DFT results

With DFT-r2SCAN, we obtain for LaSeS in P2$_1$/c a mean sound velocity (Debye average) of 2.96 km/s, a fastest elastic wave speed in any crystal direction of 5.09 km/s, a slowest speed of sound in any crystal direction of 2.45 km/s, a characteristic acoustic impedance of the polycrystalline material of 26.4 MRayl and a minimum lattice thermal conductivity at 300 K (Cahill model) of 0.62 W/m-K.